First-principles data

According to rVV10, WNbS2Se2 in P-6m2 has a conventional cell volume (6 atoms) of 124.0 Å³ and a volume per atom of 20.66 Å³. At the PBEsol level, ThPb in Pm-3m shows a cell volume of 58.44 Å³ and a number of formula units Z of 1.